DFT results

| Formula | Symmetry | Case | Method | Volume [Å³/atom] |
|---|---|---|---|---|
| ScRuMn | P6_3/mmc | chemically disordered alloy | DFT-r2SCAN | 16.2 |
| In5Pd6Ti | Cmmm | - | DFT-r2SCAN | 17.1 |